Simulation summary

Formula & Symmetry & Theory & Cell volume V (hexagonal axes, 96 atoms) [Å³] \\
\hline
Zn7Ni8SnO16 & R-3m & r²SCAN+U & 943.7 \\